{"compound": "La3Al", "space_group": "Pm-3m", "method": "PBEsol, harmonic", "ratio of the lowest phonon gap's upper edge to its lower (1 if there is no gap) by PBEsol": 1.4, "zero-point energy by PBEsol [meV per atom]": 17.2, "vibrational entropy at 298 K by PBEsol [J/(mol K)]": 196.0, "harmonic heat capacity at 298 K by PBEsol [J/(mol K)]": 97.6}
{"compound": "Sr₂PdC₃", "space_group": "P3m1", "method": "PBEsol, harmonic", "ratio of the lowest phonon gap's upper edge to its lower (1 if there is no gap) by PBEsol": 1, "zero-point energy by PBEsol [meV per atom]": 88.8, "vibrational entropy at 298 K by PBEsol [J/(mol K)]": 163.2}
{"compound": "Ba₂SrTeO₆", "space_group": "R-3", "method": "PBEsol, harmonic", "ratio of the lowest phonon gap's upper edge to its lower (1 if there is no gap) by PBEsol": 1.03, "zero-point energy by PBEsol [meV per atom]": 53.3, "vibrational entropy at 298 K by PBEsol [J/(mol K)]": 268}
{"compound": "B2 YZn", "space_group": "Pm-3m", "system": "at: M", "method": "PBEsol, harmonic", "ratio of the lowest phonon gap's upper edge to its lower (1 if there is no gap) by PBEsol": 1, "zero-point energy by PBEsol [meV per atom]": 21.0, "vibrational entropy at 298 K by PBEsol [J/(mol K)]": 84.0, "harmonic heat capacity at 298 K by PBEsol [J/(mol K)]": 48.6, "lowest phonon at M (negative if imaginary) by PBEsol [cm⁻¹]": 42}
{"compound": "Er₃OsSi₂", "space_group": "P6₃/mcm", "method": "PBEsol, harmonic", "ratio of the lowest phonon gap's upper edge to its lower (1 if there is no gap) by PBEsol": 1, "zero-point energy by PBEsol [meV per atom]": 29.7, "vibrational entropy at 298 K by PBEsol [J/(mol K)]": 214.8, "harmonic heat capacity at 298 K by PBEsol [J/(mol K)]": 141.0}
{"compound": "LaNiGe", "space_group": "P6₃/mmc", "method": "PBEsol, harmonic", "ratio of the lowest phonon gap's upper edge to its lower (1 if there is no gap) by PBEsol": 1.04, "zero-point energy by PBEsol [meV per atom]": 24.4, "vibrational entropy at 298 K by PBEsol [J/(mol K)]": 118.5}
{"compound": "Y₂ScC₄S", "space_group": "Imm2", "method": "PBEsol, harmonic", "ratio of the lowest phonon gap's upper edge to its lower (1 if there is no gap) by PBEsol": 1.26, "zero-point energy by PBEsol [meV per atom]": 70.7, "vibrational entropy at 298 K by PBEsol [J/(mol K)]": 171.2, "harmonic heat capacity at 298 K by PBEsol [J/(mol K)]": 155.2}
{"compound": "NiSi4", "space_group": "P3m1", "method": "PBEsol, harmonic", "ratio of the lowest phonon gap's upper edge to its lower (1 if there is no gap) by PBEsol": 1.06, "zero-point energy by PBEsol [meV per atom]": 51.9, "vibrational entropy at 298 K by PBEsol [J/(mol K)]": 114.0}